First-principles data

r²SCAN predicts that YIrPtSi2 (P4/nmm, no. 129) has a mean Bader atomic volume of yttrium of 14.5 Å³, a mean Bader atomic volume of iridium of 22.0 Å³, a mean Bader atomic volume of platinum of 25.5 Å³ and a mean Bader atomic volume of silicon of 10.9 Å³.
r²SCAN+U gives Bi3Cu2Sb3O14 (C2/m) a mean Bader atomic volume of bismuth of 17.1 Å³, a mean Bader atomic volume of copper of 10.0 Å³, a mean Bader atomic volume of antimony of 8.9 Å³ and a mean Bader atomic volume of oxygen of 13.0 Å³.
r²SCAN+rVV10 gives K2SrCdBiSb (Pmc21) a mean Bader atomic volume of potassium of 23.8 Å³, a mean Bader atomic volume of strontium of 21.8 Å³, a mean Bader atomic volume of cadmium of 27.8 Å³, a mean Bader atomic volume of bismuth of 56.1 Å³ and a mean Bader atomic volume of antimony of 50.5 Å³.
r²SCAN predicts that CuMnS2 (Pmma, no. 51) has a mean Bader atomic volume of copper of 14.0 Å³, a mean Bader atomic volume of manganese of 10.6 Å³ and a mean Bader atomic volume of sulfur of 22.5 Å³.
r²SCAN gives MnCuAu2 (P4/mmm, no. 123) a mean Bader atomic volume of manganese of 10.8 Å³, a mean Bader atomic volume of copper of 11.4 Å³ and a mean Bader atomic volume of gold of 19.9 Å³.
r²SCAN+rVV10 predicts that Ba2LaInS5 (Cmc21, no. 36) has a mean Bader atomic volume of barium of 26.3 Å³, a mean Bader atomic volume of lanthanum of 21.1 Å³, a mean Bader atomic volume of indium of 18.1 Å³ and a mean Bader atomic volume of sulfur of 31.2 Å³.
r²SCAN predicts that YCuGa3 (I4mm, no. 107) has a mean Bader atomic volume of yttrium of 16.3 Å³, a mean Bader atomic volume of copper of 16.6 Å³ and a mean Bader atomic volume of gallium of 18.3 Å³.
r²SCAN+rVV10 gives Sr3Au (Cmcm, no. 63) a mean Bader atomic volume of strontium of 35.2 Å³ and a mean Bader atomic volume of gold of 56.3 Å³.